Q: What does r²SCAN+rVV10 give for Y$_5$Te$_7$ [No. 12]?
A: The average surface energy of the equilibrium crystal shape is 0.52 J/m^2, the percentage of total facet area from the dominant form in the equilibrium morphology is 54 %, the flatness of the equilibrium crystal shape is 1.09, the Wulff shape elongation is 1.15, the Wadell sphericity of the Wulff polyhedron is 0.85 and the ΔE$_f$ (5 nm particle) is -1.519 eV/atom.

Task: estimate the r²SCAN result for Ti8Pt8GaGe4Si3 [I-4m2].
Answer: average surface energy of the equilibrium crystal shape 1.87 J/m^2, flatness of the equilibrium crystal shape 1, Wulff shape elongation 1, Wadell sphericity of the Wulff polyhedron 0.93 and ΔE$_f$ (5 nm particle) -0.722 eV/atom

Q: What does r²SCAN+D4 give for TbB [No. 166]?
A: The average surface energy of the equilibrium crystal shape is 1.22 J/m^2, the percentage of total facet area from the dominant form in the equilibrium morphology is 31 %, the flatness of the equilibrium crystal shape is 1.38, the Wulff shape elongation is 1, the Wadell sphericity of the Wulff polyhedron is 0.94 and the ΔE$_f$ (5 nm particle) is -0.281 eV/atom.

Task: estimate the r²SCAN+rVV10 result for SnZnLiNaS$_4$ [No. 82] (face: (0 0 1)) (remark: with most of the surface rearranged).
Answer: average surface energy of the equilibrium crystal shape 0.55 J/m^2, percentage of total facet area from the dominant form in the equilibrium morphology 44 %, flatness of the equilibrium crystal shape 1.04, Wulff shape elongation 1, Wadell sphericity of the Wulff polyhedron 0.95 and ΔE$_f$ (5 nm particle) -0.876 eV/atom

Q: What does r²SCAN give for Ni3Si [Pm-3m]?
A: The average surface energy of the equilibrium crystal shape is 2.33 J/m^2, the percentage of total facet area from the dominant form in the equilibrium morphology is 52 %, the flatness of the equilibrium crystal shape is 1, the Wulff shape elongation is 1, the Wadell sphericity of the Wulff polyhedron is 0.95 and the ΔE$_f$ (5 nm particle) is -0.246 eV/atom.